* PtNi3Cu3Al (R3m): mBEEF (remark: doubtful: it includes the strain energy of another functional's geometry) E_form -0.19 eV atom⁻¹
* SrCr4Se8 (R-3m), calculated at 600 K: r2SCAN+rVV10 50% quantile of the κ_L-weighted phonon frequency distribution for a 100 nm grain size 44 cm-1, 90% quantile of the κ_L-weighted phonon frequency distribution for a 100 nm grain size 99 cm-1
* Ba2CaPd3O6 (Fmmm), free holes: HSE06 + spin-orbit coupling S at carrier concentration 1e+18 cm⁻³ and T = 900 K 752 uV/K, S at carrier concentration 1e+19 cm⁻³ and T = 900 K 553 uV/K, S at carrier concentration 1e+20 cm⁻³ and T = 900 K 354 uV/K, S at carrier concentration 1e+21 cm⁻³ and T = 900 K 148 uV/K
* Be2Ge2As3P (C2): r2SCAN + spin-orbit coupling valence-band spin-orbit splitting Δ_SO 0.25 eV, valence-band spin splitting 4 meV, coefficient α of the SOC-induced valence-band spin splitting 0.30 eV Å, spin-splitting energy ΔE (CB) 10 meV